- La4CuVO8 (Cmmm): r2SCAN (remark: another spin order may be lower) magnetic moment 2.11 μB per formula unit
- Fe1 Mn2 V3 (P-3m1, trigonal): r2SCAN magnetic moment 1.21 μB per formula unit
- Hg1 Sn1 Te4 Tl2 (I-42m, tetragonal): r2SCAN+rVV10 magnetic moment 0.00 μB per formula unit
- O8 Sn2 Ta1 V1 (Immm, orthorhombic): HSE06 (remark: another spin order may be lower) magnetic moment 2.00 μB per formula unit
- Al3 Li2 O6 Pt1 (R-3m, rhombohedral): r2SCAN magnetic moment 0.00 μB per formula unit
- Co1 Mn2 Pb1 (F-43m, cubic): vdW-DF2 (remark: another spin order may be lower) magnetic moment 8.07 μB per formula unit
- La5 Sb8 Th3 (R-3m, rhombohedral): r2SCAN+rVV10 magnetic moment 0.00 μB per formula unit
- Ba4 Cu1 Mn1 Si6 (Fmm2, orthorhombic): r2SCAN (remark: not the ground state) magnetic moment 4.24 μB per formula unit
- As1 Ca2 K3 Mo2 O12 (C2/c, monoclinic): r2SCAN magnetic moment 0.00 μB per formula unit
- Ge1 Li1 N4 V1 Zn1 (I-4, tetragonal): r2SCAN+rVV10 magnetic moment 0.00 μB per formula unit
- Ca7 O48 Ru16 Si1 (Cm, monoclinic): r2SCAN magnetic moment 0.00 μB per formula unit
- Zr3AlO (Pm-3m): r2SCAN+rVV10 (remark: the magnetic order is undecided) magnetic moment 0.73 μB per formula unit
- Ir1 Ru1 Ti2 (P4/mmm, tetragonal): r2SCAN magnetic moment 0.00 μB per formula unit
- La2 Ni1 O4 (I4/mmm, tetragonal): PBE+U magnetic moment 0.00 μB per formula unit
- Fe3 O5 (C2/m, monoclinic): r2SCAN magnetic moment 0.00 μB per formula unit
- Cs2 S21 Sc18 (P-62m, hexagonal): r2SCAN+rVV10 magnetic moment 0.00 μB per formula unit